Computed values

- Cs2UOCl5 (#107): r²SCAN+U shifted to the HSE06 gap RI (long-wavelength limit) 1.68, ion-clamped dielectric constant 2.82, 589 nm refractive index 1.70, static electronic birefringence 0.024, birefringence value (Δn) at λ = 589 nm 0.022, Abbe number Vd 38
- TlGa2Cl8 (C2/m): r²SCAN+rVV10 shifted to the HSE06 gap RI (long-wavelength limit) 2.18, ion-clamped dielectric constant 4.76, 589 nm refractive index 2.25, static electronic birefringence 0.433, birefringence value (Δn) at λ = 589 nm 0.614, direct absorption edge (α = 1 μm⁻¹) 0.96 eV
- Rb3Pr3P4S16 (P-1): r²SCAN+rVV10 shifted to the HSE06 gap RI (long-wavelength limit) 2.16, ion-clamped dielectric constant 4.67, 589 nm refractive index 2.25, static electronic birefringence 0.067, birefringence value (Δn) at λ = 589 nm 0.085, Abbe number Vd 18
- CsRbBr2 (#123): r²SCAN+rVV10 shifted to the HSE06 gap RI (long-wavelength limit) 1.61, ion-clamped dielectric constant 2.59, 589 nm refractive index 1.63, static electronic birefringence 0.000, birefringence value (Δn) at λ = 589 nm 0.000, Abbe number Vd 38
- C15H18Cl2O (C2): r²SCAN+rVV10 shifted to the HSE06 gap RI (long-wavelength limit) 1.70, ion-clamped dielectric constant 2.88, 589 nm refractive index 1.73, static electronic birefringence 0.121, birefringence value (Δn) at λ = 589 nm 0.132, Abbe number Vd 34
- NaSrTaS4 (#11): r²SCAN+rVV10 shifted to the HSE06 gap RI (long-wavelength limit) 2.26, ion-clamped dielectric constant 5.10, 589 nm refractive index 2.39, static electronic birefringence 0.066, birefringence value (Δn) at λ = 589 nm 0.083, Abbe number Vd 12
- C6H12O4S (#4): r²SCAN+rVV10 shifted to the HSE06 gap RI (long-wavelength limit) 1.68, ion-clamped dielectric constant 2.82, 589 nm refractive index 1.70, static electronic birefringence 0.027, birefringence value (Δn) at λ = 589 nm 0.029, Abbe number Vd 59
- BaRhSbO6 (#149): r²SCAN shifted to the HSE06 gap RI (long-wavelength limit) 2.30, ion-clamped dielectric constant 5.31, 589 nm refractive index 1.86, static electronic birefringence 0.270, birefringence value (Δn) at λ = 589 nm 0.747, direct absorption edge (α = 1 μm⁻¹) 1.73 eV
- C14H15NO3 (#4): r²SCAN+rVV10 shifted to the HSE06 gap RI (long-wavelength limit) 1.69, ion-clamped dielectric constant 2.84, 589 nm refractive index 1.72, static electronic birefringence 0.095, birefringence value (Δn) at λ = 589 nm 0.106, Abbe number Vd 31
- barite-type potassium perchlorate: r²SCAN shifted to the HSE06 gap RI (long-wavelength limit) 1.55, ion-clamped dielectric constant 2.41, 589 nm refractive index 1.56, static electronic birefringence 0.008, birefringence value (Δn) at λ = 589 nm 0.009, Abbe number Vd 80; vs experiment: refractive index = 1.471 (at 589 nm)
- NaLiY2Cl8 (#65): r²SCAN+rVV10 shifted to the HSE06 gap RI (long-wavelength limit) 1.71, ion-clamped dielectric constant 2.94, 589 nm refractive index 1.74, static electronic birefringence 0.057, birefringence value (Δn) at λ = 589 nm 0.063, Abbe number Vd 40
- TiGeTe6 (#12): r²SCAN+rVV10 shifted to the HSE06 gap RI (long-wavelength limit) 4.78, ion-clamped dielectric constant 22.9, 589 nm refractive index 3.98, static electronic birefringence 2.108, birefringence value (Δn) at λ = 589 nm 1.293, direct absorption edge (α = 1 μm⁻¹) 0.81 eV
- Na2NdDyS4 (P2/m): r²SCAN shifted to the HSE06 gap RI (long-wavelength limit) 2.23, ion-clamped dielectric constant 4.98, 589 nm refractive index 2.35, static electronic birefringence 0.123, birefringence value (Δn) at λ = 589 nm 0.154, Abbe number Vd 14
- RbScGeBr6 (#149): r²SCAN+rVV10 shifted to the HSE06 gap RI (long-wavelength limit) 1.95, ion-clamped dielectric constant 3.79, 589 nm refractive index 2.03, static electronic birefringence 0.082, birefringence value (Δn) at λ = 589 nm 0.116, Abbe number Vd 14
- PbMgCdO4 (#74): r²SCAN shifted to the HSE06 gap RI (long-wavelength limit) 2.10, ion-clamped dielectric constant 4.39, 589 nm refractive index 2.31, static electronic birefringence 0.107, birefringence value (Δn) at λ = 589 nm 0.042, direct absorption edge (α = 1 μm⁻¹) 2.19 eV
- Cs2Ni2Mo3O12 (P213): r²SCAN+U shifted to the HSE06 gap RI (long-wavelength limit) 1.94, ion-clamped dielectric constant 3.76, 589 nm refractive index 1.98, Abbe number Vd 29, direct absorption edge (α = 1 μm⁻¹) 5.14 eV, theoretical onset–gap separation (E_onset − E_gap) 0.05 eV